DFT results

According to r2SCAN, Ag3InGeO5 (Amm2) has a volume of the conventional unit cell (Z = 8) of 1079 Å³. At the PET-OMat-S (machine-learned potential) level, InSbO3 (R3m) shows a volume of the conventional unit cell (hexagonal axes, Z = 3) of 247.6 Å³. According to r2SCAN, MnAu2 (I4/mmm) has a volume of the conventional unit cell (6 atoms) of 100.4 Å³. According to PBEsol, SrCa3O4 (Pm-3m) has a volume of the conventional unit cell (8 atoms) of 115.7 Å³.